Q: What does r²SCAN give for CoNi2Sb [P4/mmm]?
A: The R(450 nm) is 54 %, the R(550 nm) is 57 %, the R(633 nm) is 55 % and the R(650 nm) is 56 %.

Q: What does r²SCAN give for Sn3InSr4 [Pmm2]?
A: The R(450 nm) is 46 %, the R(550 nm) is 48 %, the R(633 nm) is 42 % and the R(650 nm) is 41 %.

Q: What does r2SCAN+rVV10 give for Y6Ge3TeSe2 [C2/m]?
A: The R(450 nm) is 34 %, the R(550 nm) is 34 %, the R(633 nm) is 38 % and the R(650 nm) is 39 %.

Q: What does r²SCAN give for Mg6LaSr5 [Immm]?
A: The R(450 nm) is 54 %, the R(550 nm) is 55 %, the R(633 nm) is 58 % and the R(650 nm) is 56 %.

Q: What does r²SCAN give for Ir6RhV [P4/mmm]?
A: The R(450 nm) is 73 %, the R(550 nm) is 72 %, the R(633 nm) is 71 % and the R(650 nm) is 72 %.

Q: What does r²SCAN give for Li9Ge4 [Cmcm]?
A: The R(450 nm) is 28 %, the R(550 nm) is 27 %, the R(633 nm) is 36 % and the R(650 nm) is 39 %.

Task: estimate the r²SCAN result for NbCoSi [Pnma].
Answer: R(450 nm) 53 %, R(550 nm) 55 %, R(633 nm) 55 % and R(650 nm) 55 %

Task: estimate the r²SCAN result for GaPd2Mg3Y3 [P-62m].
Answer: R(450 nm) 54 %, R(550 nm) 62 %, R(633 nm) 59 % and R(650 nm) 58 %